Lu2AsTe in P3m1, #156 was studied in PET-OMAD-S (machine-learned potential), where its unit cell volume equals 398.2 Å³ and its number of atoms in the cell equals 16.

Within SOGGA, Ca2Mn3As2O2 in I-4m2, #119 is found to have a unit cell volume (Z = 2) of 261.5 Å³.

Within r²SCAN+rVV10, Ti8Fe2ZnCd in I4/mmm, #139 is found to have a unit cell volume (24 atoms) of 371.2 Å³ and a volume per atom of 15.47 Å³.

Within r²SCAN+D3, Zr2OsPtSb2 in Pmn21 is found to have a unit cell volume (Z = 2) of 254.0 Å³ and a volume per atom of 21.17 Å³.

Within PBEsol, Cu2MnSnTe4 in I-42m, #121 is found to have a unit cell volume of 449.1 Å³, a number of atoms in the cell of 16 and a volume per atom of 28.07 Å³.

Within r2SCAN, Zn2FeH6 in Fm-3m, #225 is found to have a unit cell volume (36 atoms) of 240.1 Å³ and a volume per atom of 6.668 Å³.

Within HSE06, Rb2MgO2 in I-42d, #122 is found to have a unit cell volume of 367.2 Å³, a number of formula units Z of 4 and a volume per atom of 18.36 Å³.

C8H8Br2N2O3 in Cc, #9 was studied in r²SCAN+rVV10, where its unit cell volume (Z = 4) equals 998.2 Å³.

Within LAK, SrPdAs in P-6m2, #187 is found to have a unit cell volume of 74.29 Å³ and a number of formula units Z of 1.

Na2CdTiS4 in P2/c, #13 was studied in r²SCAN+rVV10, where its unit cell volume (16 atoms) equals 314.7 Å³.

Zr2Pt2GaP in I-42d, #122 was studied in r2SCAN, where its unit cell volume (Z = 4) equals 460.1 Å³.

Ba2SrCd2 in P-3m1 was studied in r²SCAN+D4, where its unit cell volume equals 210.0 Å³, its number of atoms in the cell equals 5 and its volume per atom equals 42.00 Å³.